Simulation summary

We ran r2SCAN on Ta2Zr4C3 (space group P3m1) and found that its cell volume V (Z = 1) is 143.7 Å³.

We ran PBEsol on gamma′-Fe4C and found that its cell volume V (Z = 1) is 51.40 Å³.

We ran PET-OMat-S (machine-learned potential) on Co7GeSi (space group P3m1) and found that its cell volume V is 100.1 Å³ and its number of formula units Z is 1.

We ran BEEF-vdW on Mo4S3SeTe4 (space group P3m1) and found that its cell volume V is 274.1 Å³, its number of formula units Z is 1 and its volume per atom is 22.84 Å³.

We ran r2SCAN on TaTi2VO8 (space group Cm) and found that its cell volume V (Z = 2) is 297.5 Å³ and its volume per atom is 12.40 Å³.

When GaSn2Bi (space group I-42d) is calculated with HSE06, the cell volume V (16 atoms) is 541.3 Å³ and the volume per atom is 33.83 Å³.

We ran r2SCAN on half-Heusler GdPdBi and found that its cell volume V is 304.7 Å³, its number of formula units Z is 4 and its volume per atom is 25.39 Å³.

We ran PBE on Co3Cu2 (space group P3m1) and found that its cell volume V is 113.0 Å³ and its number of atoms in the cell is 10.

When KSmSe2 (space group R-3m) is calculated with PBEsol, the cell volume V (hexagonal axes) is 354.6 Å³ and the number of formula units Z is 3.

When AlLaFe2O6 (space group R3) is calculated with PBEsol, the cell volume V (hexagonal axes) is 323.4 Å³ and the number of formula units Z is 3.

When HfZrSn2O8 (space group Pm) is calculated with PBEsol, the cell volume V is 224.4 Å³ and the number of formula units Z is 1.

We ran PBEsol on Sn6STe5 (space group P-3m1) and found that its cell volume V is 356.0 Å³ and its number of atoms in the cell is 12.

When NaLiTlMgSbSe4 (space group P63mc) is calculated with r2SCAN, the cell volume V (18 atoms) is 457.9 Å³.

We ran r2SCAN+SOC on ScLu3Zr2 (space group P-62m) and found that its cell volume V is 155.8 Å³ and its number of atoms in the cell is 6.

When Pb3ZrO5 (space group P21/c) is calculated with r2SCAN+rVV10, the cell volume V (36 atoms) is 635.8 Å³.

When AgCuTl2Se4 (space group I-42m) is calculated with LDA, the cell volume V is 418.9 Å³, the number of formula units Z is 2 and the volume per atom is 26.18 Å³.

We ran r2SCAN+rVV10 on Tl2ReTcS4 (space group P1) and found that its cell volume V is 547.4 Å³ and its number of formula units Z is 3.

We ran r2SCAN on BaAu3Ga4 (space group P4/mmm) and found that its cell volume V (Z = 1) is 172.3 Å³ and its volume per atom is 21.54 Å³.

We ran PET-OMAD-S (machine-learned potential) on PdAuSn2 (space group P-3m1) and found that its cell volume V (Z = 1) is 83.52 Å³ and its volume per atom is 20.88 Å³.

When PbSn4S5 (space group C2/m) is calculated with LDA, the cell volume V (Z = 2) is 467.1 Å³.

We ran r2SCAN on K2BaTa2O7 (space group I4/mmm) and found that its cell volume V (24 atoms) is 353.5 Å³.

When ZrRuN2 (space group R-3m) is calculated with PBE, the cell volume V (hexagonal axes, 12 atoms) is 128.3 Å³.

We ran PBEsol on In4GaAs3Sb2 (space group Imm2) and found that its cell volume V (20 atoms) is 476.7 Å³.

We ran r2SCAN on Ti3V3C4Si2 (space group P3m1) and found that its cell volume V (12 atoms) is 134.1 Å³.